{"formula": "BaGa2Sn2", "sg": "I4/mmm", "xc": "DFT-r2SCAN", "states at the Fermi level per eV per atom of its element (Ba 5d)": 0.24, "states at the Fermi level per eV per atom of its element (Ga 4s)": 0.052, "states at the Fermi level per eV per atom of its element (Ga 4p)": 0.19, "states at the Fermi level per eV per atom of its element (Sn 5s)": 0.064, "states at the Fermi level per eV per atom of its element (Sn 5p)": 0.34}